DFT results

| Formula | Symmetry | Theory | IR intensity of the strongest mode [km/mol per formula unit] | Volume-normalized sum of all IR mode intensities [km/mol per Å³] | IR intensity ratio I$_{max}$/ΣI [%] | ω$_{max}$(Γ) without LO-TO splitting [1/cm] |
|---|---|---|---|---|---|---|
| tetragonal Ac$_{2}$O$_{2}$(NO$_{3}$)I | P4bm, #100 | r²SCAN+rVV10 | 1478 | 39.13 | 23 | 1545 |